First-principles data

InGa3P2As2 (R3m) / GGA-PBEsol / unit cell volume (hexagonal axes) 543.7 Å³ / number of atoms in the cell 24 / volume per atom 22.65 Å³